r2SCAN meta-GGA run on HgP2 (space group P2_1/c, no. 14) finished: single-crystal elastic constant C44 = 19.5 GPa, single-crystal elastic constant C55 = 37.7 GPa, single-crystal elastic constant C66 = 44.7 GPa, single-crystal elastic constant C15 = -5.2 GPa, single-crystal elastic constant C25 = 5.9 GPa, single-crystal elastic constant C35 = 4.4 GPa
r2SCAN+rVV10 run on antifluorite Rb2Te finished: vibrational free energy at 50 K = 10 meV/atom, vibrational free energy at 100 K = -2 meV/atom, vibrational free energy at 200 K = -41 meV/atom, vibrational free energy at 298 K = -92 meV/atom, vibrational free energy at 600 K = -294 meV/atom, vibrational free energy at 1000 K = -623 meV/atom
r2SCAN meta-GGA run on PaCr2Na2S6 (space group C2/m, no. 12) finished: occupation n_3d per Cr atom = 4.7, centre of gravity of the occupied Cr 3d states with respect to the Fermi energy = -3.11 eV, occupation n_6d per Pa atom = 2.7, occupation n_5f per Pa atom = 1.7, centre of gravity of the occupied Pa 5f states with respect to the Fermi energy = -2.38 eV, occupation n_3p per S atom = 4.7
r2SCAN+rVV10 run on Bi5In2Ba2 (space group P4/mmm, no. 123) finished: single-crystal elastic constant C11 = 48.1 GPa, single-crystal elastic constant C12 = 43.4 GPa, single-crystal elastic constant C13 = 36.5 GPa, single-crystal elastic constant C33 = 50.8 GPa, single-crystal elastic constant C44 = 16.4 GPa, single-crystal elastic constant C66 = 15.4 GPa
r2SCAN with HSE06 band edges run on B20 RuGe (space group P2_13, no. 198), C-for-Ge substitution, in the growth regime where the defect forms most readily finished: formation energy at the VBM for charge state 0 = 2.53 eV
r2SCAN meta-GGA run on AlIn4Mg2Ba (space group R-3m, no. 166) finished: maximum ρλ over the transport axes = 51.0 ×10⁻¹⁶ Ω m²
TASK run on BeCdSe2 (space group Cm), -0.75% biaxial strain in the (010) plane finished: calculated direct band gap = 3.034 eV
HSE06 hybrid DFT run on Sn_Ge or Sn_Si at the Si0.5Ge0.5/Ge(001) heterointerface, areal density 1.55 × 10¹⁴ cm⁻² (remark: the alloy is an ordered stand-in) finished: interface segregation energy E_seg with respect to bulk Ge = -0.02 eV, energy to transfer the dopant from the Si0.5Ge0.5 interior to the interface = -0.02 eV, energy to move the dopant from the germanium interior to the Si0.5Ge0.5 interior = 0.01 eV, change in ΔEv and ΔEc (Si0.5Ge0.5 − Ge) = 0.00 eV